First-principles data

1. 6H-barium titanate: the Bethe-Salpeter equation (on r2SCAN's bands) BSE binding energy of the lowest singlet exciton 0.354 eV, energy of the lowest singlet exciton relative to the lowest triplet 24.7 meV, oscillator strength of the first bright exciton along its strongest polarization direction 2.3 per nm³, total oscillator strength of the lowest bright exciton 0.76 per nm³, E(first non-dark singlet) − E(S_1) 160 meV, E(first bright exciton) − E(S_1) 301 meV